rhombohedral Bi2MgSrLi5Sb (R3m), temperature: 600, bands: hse06, carriers: holes, doping: 19
functional: AMSET without the carriers' screening of phonons (r2SCAN's bands fitted to HSE06's, with spin-orbit coupling)
p-type carrier mobility at 600 K computed with AMSET: 52 cm²/Vs
hole drift mobility along the second-best axis at T = 600 K from AMSET: 36 cm²/Vs
ratio of POP to total scattering rate for holes in the pristine crystal at T = 600 K: 96 %
Fröhlich scattering rate for holes in the pristine material at 600 K: 105.5 per ps
AMSET carrier mobility at a p-type doping level of 10¹⁹ cm⁻³ and T = 600 K: 46 cm²/Vs
AMSET electrical conductivity at 600 K for a hole concentration of 10¹⁹ cm⁻³: 74 S/cm